Task: estimate the r2SCAN with HSE06 band edges result for the point defect Nd_La in La3CuGeS7 in P6_3, no. 173 (defect formation energy minimized over growth conditions) (remark: further charges may be stable).
Answer: formation energy at the VBM for charge state +1 -0.15 eV and formation energy at the VBM for charge state 0 0.02 eV

Q: What does r2SCAN with HSE06 band edges give for the point defect H_i in InGaO3 II (defect formation energy minimized over growth conditions)?
A: The formation energy at the VBM for charge state +1 is -1.61 eV and the formation energy at the VBM for charge state 0 is 1.64 eV.

Q: What does r2SCAN with HSE06 band edges give for the point defect Si_Al in zinc gallium aluminum oxide ZnGaAlO4 in Imma, no. 74 (defect formation energy minimized over growth conditions)?
A: The formation energy at the VBM for charge state +1 is -2.81 eV and the formation energy at the VBM for charge state 0 is 2.25 eV.

Q: What does r2SCAN+rVV10 with HSE06 band edges give for interstitial H in Rb2Mg5As4 in Cmcm (in the growth that favours it most)?
A: The formation energy at the VBM for charge state +1 is 0.68 eV and the formation energy at the VBM for charge state -1 is 2.93 eV.